We ran r2SCAN+rVV10 on P21/c XeF4(10-2) on R-3m CdCN2(11-20) and found that its work of separation is 0.70 J/m², its shortest distance across is 2.20 Å and its interface dipole is 1.58 eV.